Q: What does r²SCAN with spin–orbit coupling give for CB electrons in RuNiZr2Sb2 (I-42d, no. 122) (remark: The undoped crystal's own electrons and holes change the coefficient by 10 μV/K or more up to 10¹⁸ per cm³ at 600 K and up to 10¹⁹ at 900 K, and the second set's often at heavier doping and lower temperature too. Those values hang on the gap, and on giving electrons and holes the same relaxation time. HSE06 gives these bands a gap of 0.83 eV)?
A: The Seebeck coefficient S at room temperature and doping concentration 1e+18 cm⁻³ is -520 μV K⁻¹, the Seebeck coefficient S at room temperature and doping concentration 1e+19 cm⁻³ is -323 μV K⁻¹, the Seebeck coefficient S at room temperature and doping concentration 1e+20 cm⁻³ is -145 μV K⁻¹ and the Seebeck coefficient S at room temperature and doping concentration 1e+21 cm⁻³ is -40 μV K⁻¹.